Calculations on LiS (P-1, No. 2) with r²SCAN yield a cell volume (4 atoms) of 71.01 Å³.

Calculations on KOsF₆ (R-3m, No. 166) with HSE06 yield a unit cell volume (hexagonal axes, Z = 3) of 390.2 Å³ and a volume per atom of 16.26 Å³.

With OFR2, we obtain for HfZr₂Ag (P4/mmm, No. 123) a volume of the unit cell of 83.49 Å³ and a number of formula units Z of 1.

With GGA-PBEsol, we obtain for HgTa2O6 (P42/mnm) a unit cell volume of 228.9 Å³, a number of formula units Z of 2 and a volume per atom of 12.72 Å³.

With PBEsol+D3(BJ), we obtain for Rb2KAsCl3F3 (Fmm2) a cell volume V of 928.5 Å³ and a number of atoms in the cell of 40.

With r2SCAN+rVV10, we obtain for SrCaZnSb₂ (Cmc2₁, No. 36) a unit-cell volume of 584.4 Å³ and a number of atoms in the cell of 20.

Calculations on GeSnSSe (R-3m, No. 166) with HSE06 yield a unit cell volume (hexagonal axes) of 559.2 Å³ and a number of formula units Z of 6.

With r²SCAN, we obtain for Mg₂HfZr₂ (R-3m, No. 166) a volume of the conventional unit cell (hexagonal axes) of 345.2 Å³ and a number of formula units Z of 3.